First-principles data

According to r2SCAN0, Ba9SrTi10O30 (space group P4) has a unit cell volume of 631.0 Å³ and a number of formula units Z of 1.
According to r2SCAN+rVV10, silver gallium telluride (space group I-42d) has a unit cell volume (Z = 4) of 482.2 Å³.
According to r2SCAN+rVV10, GeS<sub>4</sub> (space group I4<sub>1</sub>/amd) has a unit cell volume (20 atoms) of 533.0 Å³.
At the PBEsol level, Ni<sub>5</sub>Mn (space group Cmmm) shows a unit cell volume (Z = 2) of 127.9 Å³.